When NiGaGe (space group P4/nmm) is calculated with MACE-MPA-0 (machine-learned potential), the volume of the unit cell is 89.46 Å³ and the number of formula units Z is 2.
When Ru2CoMn3As3 (space group Amm2) is calculated with r²SCAN, the unit cell volume (18 atoms) is 255.4 Å³.